First-principles data

formula	space group	method	calculated spin-resolved band gap (one channel) [eV]
AgZn2MnSe4	I-42m	HSE06	2.91